crystal; symmetry; theory; result
CsTl2U3S8; Cm, No. 8; r2SCAN+rVV10; formation energy per atom -1.40 eV/atom
Ag2BeSiTe4 (121) surface; I-4, No. 82; r²SCAN; surface formation energy 0.37 J m⁻²